Computed values

formula; space group; method; remark; result
WVS4; P-6m2; r2SCAN; another spin order may be lower; magnetic moment 0.93 μB/formula unit
V6SiAs; Pm-3; r2SCAN; -; total magnetic moment 0.00 μB per formula unit
Ti₅Al₂C₂N; R3̄m; r2SCAN; -; total magnetic moment 0.00 μB/formula unit
PbSn(PO₄)₂; P2₁/c; r2SCAN+rVV10; -; net magnetic moment 0.00 μB per formula unit
LiZnIn3P4; P-4m2; r2SCAN; -; magnetic moment per formula unit 0.00 μB
CsNpO₄; P2₁/c; r2SCAN; -; magnetic moment 0.00 μB/formula unit
Ag₃CdGa₂Te₆; Pm; OFR2; -; magnetic moment 0.00 μB/formula unit
Li11Mn5SbO18; Cc; r2SCAN+U; the magnetic order is undecided; M_tot per f.u. 15.00 μB